First-principles data

Formula & Space group & Method & Result \\
\hline
YNbCoZn & Amm2 & PBE & cell volume V (Z = 2) 145.8 Å³; volume per atom 18.23 Å³ \\
CaTi(BO3)2 & R-3 & r2SCAN & cell volume V (hexagonal axes) 312.9 Å³; number of atoms in the cell 30 \\
ordered Al0.75In0.25N & P-43m & r2SCAN & cell volume V 92.54 Å³; number of atoms in the cell 8; volume per atom 11.57 Å³ \\
Ag2MoO3(TeO3) & R3 & r2SCAN & cell volume V (hexagonal axes) 425.7 Å³; number of formula units Z 3 \\
Nd2Cu2O5 & Pbam & r2SCAN+U & cell volume V (18 atoms) 216.4 Å³; volume per atom 12.02 Å³ \\
NbWRu6Si4 & I4/mmm & r2SCAN & cell volume V 318.1 Å³; number of atoms in the cell 24 \\
Ca2AlTaO6 & P21/c & r2SCAN & cell volume V (20 atoms) 221.2 Å³ \\
Ba2SrSi6 & R-3 & PET-OMAD-S (machine-learned potential) & cell volume V (hexagonal axes, Z = 3) 648.0 Å³; volume per atom 24.00 Å³ \\
ZrSnSi2O8 & Immm & RPBE & cell volume V (24 atoms) 256.2 Å³; volume per atom 10.68 Å³ \\
alpha-CoSn3 & - & LDA & cell volume V (Z = 8) 627.8 Å³; volume per atom 19.62 Å³ \\
Sc2NiAl4Ge2 & I4/mmm & PET-OMat-S (machine-learned potential) & cell volume V 309.5 Å³; number of atoms in the cell 18; volume per atom 17.20 Å³ \\
Zr4HfGa & P4/mmm & HISS & cell volume V (Z = 1) 132.6 Å³ \\
CeUSb2 & P4/mmm & r2SCAN & cell volume V (Z = 1) 131.0 Å³ \\
PdAs2 & Pnnm & r2SCAN & cell volume V 113.0 Å³; number of atoms in the cell 6; volume per atom 18.83 Å³ \\
Cd3ZnF8 & Cmmm & PBEsol & cell volume V 344.7 Å³; number of atoms in the cell 24 \\
DyCoGa3 & Pm-3m & PBE & cell volume V (Z = 3) 252.3 Å³; volume per atom 16.82 Å³ \\